Simulation summary

DFT (r2SCAN) predicts that Al$_{2}$NiSi (space group P$\bar{3}$m1) has a states at the Fermi level of 0.23 per eV per atom. r2SCAN+rVV10 gives ordered Ba$_{3}$PtI$_{0.5}$Br$_{1.5}$ (space group C2/m) a states at the Fermi level of 0.41 per eV per atom. DFT (r2SCAN) predicts that RhGe$_{4}$P$_{4}$ (space group P1) has a states at the Fermi level of 0.35 per eV per atom. DFT (r2SCAN) predicts that Sn$_{2}$CuPdY (space group I$\bar{4}$m2) has a states at the Fermi level of 0.35 per eV per atom. DFT (r2SCAN) predicts that La6Ru2In (space group C2/m) has a states at the Fermi level of 0.92 per eV per atom. DFT (r2SCAN) predicts that Ga$_{3}$Ni$_{4}$Sc$_{2}$ (space group Cmce) has a states at the Fermi level of 0.54 per eV per atom. r2SCAN+rVV10 predicts that GeAs$_{3}$ (space group R$\bar{3}$m) has a states at the Fermi level of 0.23 per eV per atom. r2SCAN+rVV10 predicts that Yb$_{2}$TbPrS$_{6}$ (space group P2$_{1}$/m) has a states at the Fermi level of 0.49 per eV per atom. DFT (r2SCAN) predicts that Au$_{3}$PtCa$_{4}$ (space group Pmm2) has a states at the Fermi level of 0.41 per eV per atom. DFT (r2SCAN) gives Rh$_{4}$NiNb$_{4}$ (space group I4/mmm) a states at the Fermi level of 0.99 per eV per atom. DFT (r2SCAN) gives Hf8C4N (space group R-3m) a states at the Fermi level of 0.34 per eV per atom. DFT (r2SCAN) predicts that CuRu$_{5}$Nb$_{6}$ (space group Immm) has a states at the Fermi level of 0.90 per eV per atom. DFT (r2SCAN) gives AlVZr (space group Imma) a states at the Fermi level of 0.61 per eV per atom. DFT (r2SCAN) gives Sr5In2Al3Sn (space group P-6m2) a states at the Fermi level of 0.39 per eV per atom. DFT (r2SCAN) gives ordered Zr$_{0.5}$Ti$_{0.5}$Pt$_{3}$ (space group P6$_{3}$/mmc) a states at the Fermi level of 0.13 per eV per atom. DFT (r2SCAN) predicts that ZnBiF$_{6}$ (space group P$\bar{3}$1c) has a states at the Fermi level of 0.36 per eV per atom. DFT (r2SCAN) predicts that AlZn$_{3}$Mg$_{2}$ (space group R$\bar{3}$m) has a states at the Fermi level of 0.31 per eV per atom. DFT (r2SCAN) predicts that Ru$_{4}$Sc$_{5}$Ge (space group P4/mmm) has a states at the Fermi level of 0.51 per eV per atom. r2SCAN+rVV10 gives La8As3PTe4 (space group R-3m) a states at the Fermi level of 0.43 per eV per atom. DFT (r2SCAN) gives PrSn3 (space group Pm-3m) a states at the Fermi level of 0.64 per eV per atom. DFT (r2SCAN) predicts that IrNi$_{2}$Ca$_{2}$ (space group C2/c) has a states at the Fermi level of 0.60 per eV per atom. DFT (r2SCAN) gives Sn$_{3}$Rh$_{9}$Y$_{3}$As$_{2}$ (space group P$\bar{6}$2m) a states at the Fermi level of 0.41 per eV per atom. DFT (r2SCAN) predicts that HfCoAs (space group Pnma) has a states at the Fermi level of 0.10 per eV per atom. DFT (r2SCAN) gives Sc6RuGa2 (space group P-62m) a states at the Fermi level of 0.69 per eV per atom. DFT (r2SCAN) gives NiCo$_{3}$La$_{2}$Si$_{4}$ (space group P$\bar{4}$m2) a states at the Fermi level of 0.57 per eV per atom. DFT (r2SCAN) gives ThMn12-type Co$_{12}$Y a states at the Fermi level of 0.79 per eV per atom. DFT (r2SCAN) gives Mg3NiIn (space group Pmma) a states at the Fermi level of 0.32 per eV per atom. DFT (r2SCAN) predicts that Co$_{4}$ScP$_{2}$ (space group P4$_{2}$/mnm) has a states at the Fermi level of 0.43 per eV per atom. DFT (r2SCAN) gives Ru2GaGe (space group P4/mmm) a states at the Fermi level of 0.51 per eV per atom. DFT (r2SCAN) gives Ga$_{4}$Fe$_{4}$La$_{3}$ (space group I$\bar{4}$3m) a states at the Fermi level of 0.47 per eV per atom. DFT (r2SCAN) predicts that Pd$_{7}$Se$_{4}$ (space group P2$_{1}$2$_{1}$2) has a states at the Fermi level of 0.44 per eV per atom. DFT (r2SCAN) predicts that Ba2Rh4InSn3 (space group P-4m2) has a states at the Fermi level of 0.55 per eV per atom.